[GGA-PBEsol] Fe2ZrSi2 (space group I4/mmm), using the GdFe2Si2 cell parameters: lowest Γ-point phonon frequency excluding acoustic modes (imaginary reported as negative) = 124.4 cm⁻¹
[HSE] Be2Dy2GeO7 (space group P-42_1m): ε_inf = 3.42, n = 1.85, birefringence = 0.037, reflectivity below the band gap = 0.089, electronic polarizability volume = 13.9 Å³ per formula unit
[PBE0-1/3] InNaK2Br4 (space group P2/m), neutral potassium vacancy (site 2 of 2), 32-atom supercell: net μ_spin per cell = 1 μB, maximum local spin moment = 0.102 μB
[r²SCAN] AgPd5Ni3 (space group I4mm): V/N = 13.8 Å3/atom
[r²SCAN] litidionite (CuNaKSi4O10): F_vib(50 K) = 87 meV atom⁻¹, F_vib(100 K) = 86 meV atom⁻¹, F_vib(200 K) = 77 meV atom⁻¹, F_vib(298 K) = 61 meV atom⁻¹, F_vib(600 K) = -18 meV atom⁻¹, F_vib(1000 K) = -175 meV atom⁻¹
[r²SCAN+rVV10 shifted to the HSE06 gap] PuCsH2Br8 (space group P-1): n (λ = 589 nm, E at 27° to c) = 1.98, refractive index for 589 nm light polarised at an angle of 55° to the a-axis = 2.03, real part of the refractive index at 589 nm with the electric field 26° off the b axis = 2.09
[r²SCAN with HSE06 band edges] Ga3AlO6 (space group P-1), Ce on Ga's site, site 2i at 0.08 0.32 0.19: zero-phonon line for hole capture in charge state 0 = 3.55 eV, average phonon energy for hole capture in charge state 0 = 75 meV, free-to-bound emission peak (radiative hole capture, initial q = 0) = 2.71 eV
[r²SCAN] AuAg6Pd2 (space group P4_2/mnm): V/N = 16.7 Å3/atom
[HSE] amorphous La2Hf2O7, interstitial N (remark: this method failed its lab check; a learned potential made the glass): standard deviation of the (+1/0) charge transition level above the VBM across sites = 0.30 eV, standard deviation of the (0/-1) charge transition level above the VBM across sites = 0.16 eV, standard deviation of the (-1/-2) charge transition level above the VBM across sites = 0.50 eV, standard deviation of the (-2/-3) charge transition level above the VBM across sites = 0.15 eV, standard deviation of the (+1/-1) charge transition level above the VBM across sites = 0.21 eV, standard deviation of the (-1/-3) charge transition level above the VBM across sites = 0.32 eV
[r²SCAN+rVV10] C16H13Cl2FN2OS (space group P-1): E_f = -0.12 eV per atom
[GGA-PBEsol] β′-MoO3 (space group P21/c), at 4.5 GPa (remark: doubtful): electron band mass = 0.64 m₀
[r²SCAN] ordered Hf0.5Ti0.5Pd7 (space group P4/mmm): ωp = 3.99 eV, √⟨v_F²⟩ = 3.20 ×10⁵ m/s, electrical resistivity times electron MFP = 12.1 ×10⁻¹⁶ Ω m², minimum plasma frequency = 3.54 eV, max. plasma freq. = 4.19 eV, ρλ along the most favorable axis = 11.2 ×10⁻¹⁶ Ω m²